Simulation summary

ordered Ba$_{0.25}$Sr$_{0.25}$Ca$_{0.5}$Cl$_{2}$ (P2/m) was studied in r2SCAN+rVV10, where its magnitude of the Sr quadrupole coupling constant equals 19.9 MHz, its highest Sr NQR frequency equals 3.26 MHz, its electric field gradient V$_{zz}$ at Ca equals 1.83 ×10²¹ V/m², its η$_{Q}$(Ca) equals 0.17, its magnitude of the Ca quadrupole coupling constant equals 1.81 MHz and its highest Ca NQR frequency equals 0.387 MHz.

C2H8ClNS (P21/c) was studied in r2SCAN+rVV10, where its magnitude of the S quadrupole coupling constant equals 39.0 MHz, its highest S NQR frequency equals 21.1 MHz, its electric field gradient V$_{zz}$ at Cl equals 1.72 ×10²¹ V/m², its η$_{Q}$(Cl) equals 0.33, its magnitude of the Cl quadrupole coupling constant equals 3.40 MHz and its highest Cl NQR frequency equals 1.73 MHz.